Computed values

* Sc4Ag2ZnAl (space group R-3m): HSE06 formation energy -0.37 eV/atom
* MgZnScAlS5 (space group P2_1/m): optB86b-vdW formation energy -1.41 eV/atom
* BaAuO2 (space group C2/m): PBEsol+D3(BJ) (remark: doubtful: it includes the strain energy of another functional's geometry) formation energy -1.60 eV/atom
* B2SO6 (space group C2): HSE06 formation energy -1.81 eV/atom
* inverse spinel MgFe2O4 (space group Imma): r2SCAN+U formation energy -2.11 eV/atom; vs expt.: MgFe2O4 (magnesioferrite, inverse spinel, Fd-3m): formation enthalpy -1427 kJ/mol (298 K)
* BaAl2SnO6 (space group P4/mmm): PBEsol formation energy -2.37 eV/atom
* MgScIrGe (space group F-43m): r²SCAN formation energy -0.59 eV/atom
* Tl4SnSe3 (space group I4/mcm): r2SCAN+rVV10 formation energy -0.41 eV/atom
* Ba2Ag2Al2GaSn3 (space group C2): SevenNet-l3i5 (machine-learned potential) formation energy -0.38 eV/atom
* hexagonal ZrO (space group P-62m): r²SCAN formation energy -2.90 eV/atom
* Li4Pb2S5O (space group Cm): HSE06 formation energy -0.85 eV/atom
* Sc2ZrN (space group Immm): r²SCAN formation energy -1.00 eV/atom
* MnPt7 (space group I4/mmm): MACE-MPA-0 (machine-learned potential) formation energy -0.20 eV/atom
* SnPbHg6Se6Te2 (space group Pm): PBEsol formation energy -0.17 eV/atom
* HfFeIrAl (space group F-43m): r²SCAN formation energy -0.71 eV/atom
* NaAg2F6 (space group C2/c): r²SCAN formation energy -1.64 eV/atom
* SrMg2CoGa (space group P4/mmm): r²SCAN formation energy -0.09 eV/atom
* LaCoF7 (space group P2_1/c): r2SCAN+U formation energy -2.96 eV/atom
* V3Mo6Cr2 (space group C2/m): r²SCAN formation energy -0.03 eV/atom
* Sc4Ni2Rh (space group R-3m): r²SCAN formation energy -0.55 eV/atom
* Nb2Co2In (space group P4/mbm): r²SCAN formation energy -0.08 eV/atom
* MnPSe3 (space group R-3): r2SCAN+D3 (remark: D3 may have made this false) formation energy -0.53 eV/atom
* Ti3ZrC2As2 (space group P3m1): PET-OMat-S (machine-learned potential) formation energy -0.93 eV/atom
* Zr3Fe2 (space group P4/mmm): r²SCAN formation energy -0.01 eV/atom